Computed values

- V$_4$SrO$_{10}$ [P-1]: r²SCAN+U magnetic moment per formula unit 2.00 μB
- VCrMgO$_4$ [Imma]: r²SCAN+U magnetic moment per formula unit 1.00 μB
- MnB$_4$ [Pnnm]: LDA (remark: other calculations of this phase find no net moment) magnetic moment per formula unit 0.53 μB
- ReSeTe [P-6m2]: PBEsol magnetic moment per formula unit 0.24 μB
- FeHfSb [F-43m]: r2SCAN magnetic moment per formula unit 1.00 μB
- PtNi$_3$Co$_2$ [R-3m]: r2SCAN magnetic moment per formula unit 6.53 μB
- Sc$_4$N$_3$S [P6$_3$/mmc]: r2SCAN magnetic moment per formula unit 0.00 μB
- V$_2$TaTe$_6$ [C2/m]: r²SCAN+rVV10 magnetic moment per formula unit 0.00 μB
- Cu$_2$BaGe [Pmmn]: r2SCAN magnetic moment per formula unit 0.00 μB
- Zn$_{12}$Mg$_4$AcNaN$_{12}$ [R3]: r²SCANh magnetic moment per formula unit 0.00 μB
- NbMnCdZnO$_6$ [P1]: r²SCAN+rVV10 (remark: another spin order may be lower) magnetic moment per formula unit 4.0 μB
- TiLa$_3$Sb$_5$ [P6$_3$/mcm]: PBE magnetic moment per formula unit 0.00 μB
- Ta2ZnN [P-3m1]: r2SCAN magnetic moment per formula unit 0.00 μB
- CsCl-type IrLu: r²SCAN+rVV10 magnetic moment per formula unit 0.00 μB
- La3TiSc2O9 [Cmmm]: PBEsol (remark: another spin order may be lower) magnetic moment per formula unit 0.59 μB
- U2Ni2Sn [P4/mbm]: HISS (remark: other calculations of this phase find no net moment) magnetic moment per formula unit 4.20 μB
- Pb$_2$InRh$_2$ [P6$_3$/mmc]: r2SCAN magnetic moment per formula unit 0.00 μB
- GaCo$_4$Lu [F-43m]: PBEsol (remark: another spin order may be lower) magnetic moment per formula unit 4.07 μB
- Ni2Fe2O3(TeO3)2 [P321]: r²SCAN+U+rVV10 magnetic moment per formula unit 0.00 μB
- Cd$_4$Ni$_4$Eu [P6$_3$/mmc]: PBE+U (remark: another spin order may be lower) magnetic moment per formula unit 7.01 μB
- Ga$_3$Co$_4$Nb [I4/mmm]: PBEsol (remark: another spin order may be lower) magnetic moment per formula unit 2.24 μB
- MoCrTi$_4$N$_6$ [C2/m]: PBE (remark: another spin order may be lower) magnetic moment per formula unit 2.17 μB
- Hf7Te2S [R-3m]: r2SCAN magnetic moment per formula unit 0.00 μB
- Zn3Sn2O7 [Cmc21]: r2SCAN magnetic moment per formula unit 0.00 μB
- Fe2AgAl3 [P4/mmm]: HSE06 (remark: other calculations of this phase find no net moment) magnetic moment per formula unit 1.10 μB
- Fe$_2$VSi [F-43m]: PBEsol (remark: doubtful; another spin order may be lower) magnetic moment per formula unit 2.69 μB
- RuZnLaBaO$_6$ [P1]: r2SCAN magnetic moment per formula unit 0.00 μB
- PdNiGe [P4/nmm]: r2SCAN magnetic moment per formula unit 0.00 μB
- MnCuO$_2$ [P-1]: optB88-vdW magnetic moment per formula unit 0.00 μB
- Th3CO [P3m1]: r2SCAN (remark: the magnetic order is undecided) magnetic moment per formula unit 0.47 μB
- RhThP [P-6m2]: r2SCAN magnetic moment per formula unit 0.00 μB
- CoRb$_2$I$_4$ [P2$_1$/m]: r²SCAN+U+rVV10 magnetic moment per formula unit 0.00 μB